Simulation summary

Cu2AgZn [Cmcm] by DFT (r2SCAN) → E_above_hull 73 meV atom⁻¹, cohesive energy (E_coh) 3.02 eV per atom, total density of states (TDOS) at EF 0.25 per eV per atom, γ_bare 2.40 mJ/(mol K²), density 9.29 g cm⁻³
Ce3Hf2ZrP6 [C2/m] by DFT (r2SCAN) → E_above_hull 11 meV atom⁻¹, cohesive energy (E_coh) 5.83 eV per atom, total density of states (TDOS) at EF 0.70 per eV per atom, γ_bare 19.9 mJ/(mol K²), density 6.84 g cm⁻³, formation energy with SOC -1.611 eV per atom
Sr2GaSnAs [P21/m] by r2SCAN+rVV10 → E_above_hull 49 meV atom⁻¹, cohesive energy (E_coh) 3.58 eV per atom, total density of states (TDOS) at EF 0.03 per eV per atom, γ_bare 0.40 mJ/(mol K²), density 4.67 g cm⁻³, formation energy with SOC -0.896 eV per atom
Sc2SbTe [P4/mmm] by r2SCAN+rVV10 → E_above_hull 40 meV atom⁻¹, cohesive energy (E_coh) 4.68 eV per atom, total density of states (TDOS) at EF 0.47 per eV per atom, γ_bare 4.40 mJ/(mol K²), density 5.61 g cm⁻³, formation energy with SOC -1.241 eV per atom
CaPd3Sb [Imma] by DFT (r2SCAN) → E_above_hull 84 meV atom⁻¹, cohesive energy (E_coh) 4.03 eV per atom, total density of states (TDOS) at EF 0.27 per eV per atom, γ_bare 3.20 mJ/(mol K²), density 8.07 g cm⁻³, formation energy with SOC -0.637 eV per atom
PtSnBi3 [C2/m] by r2SCAN+rVV10 → E_above_hull 153 meV atom⁻¹, cohesive energy (E_coh) 3.54 eV per atom, total density of states (TDOS) at EF 0.29 per eV per atom, γ_bare 3.45 mJ/(mol K²), density 10.93 g cm⁻³, formation energy with SOC -0.048 eV per atom
Ti3VIn2N2 [P3m1] by DFT (r2SCAN) → E_above_hull 38 meV atom⁻¹, cohesive energy (E_coh) 5.22 eV per atom, total density of states (TDOS) at EF 0.46 per eV per atom, γ_bare 8.64 mJ/(mol K²), density 6.69 g cm⁻³
MgInSn4 [C2/m] by DFT (r2SCAN) → E_above_hull 134 meV atom⁻¹, cohesive energy (E_coh) 2.79 eV per atom, total density of states (TDOS) at EF 0.46 per eV per atom, γ_bare 6.54 mJ/(mol K²), density 6.41 g cm⁻³, formation energy with SOC 0.069 eV per atom
KNaMnSe3 [P-1] by r2SCAN+rVV10 → E_above_hull 74 meV atom⁻¹, cohesive energy (E_coh) 3.25 eV per atom, total density of states (TDOS) at EF 0.22 per eV per atom, γ_bare 3.06 mJ/(mol K²), density 3.82 g cm⁻³
YPdAs2 [P4/nmm] by DFT (r2SCAN) → E_above_hull 126 meV atom⁻¹, cohesive energy (E_coh) 4.45 eV per atom, total density of states (TDOS) at EF 0.73 per eV per atom, γ_bare 6.88 mJ/(mol K²), density 7.29 g cm⁻³
Ba2Zn2Si3 [Cmcm] by DFT (r2SCAN) → E_above_hull 129 meV atom⁻¹, cohesive energy (E_coh) 3.32 eV per atom, total density of states (TDOS) at EF 0.40 per eV per atom, γ_bare 6.51 mJ/(mol K²), density 4.93 g cm⁻³
Y2FeC [Immm] by r2SCAN+rVV10 → E_above_hull 55 meV atom⁻¹, cohesive energy (E_coh) 5.60 eV per atom, total density of states (TDOS) at EF 0.45 per eV per atom, γ_bare 4.24 mJ/(mol K²), density 4.83 g cm⁻³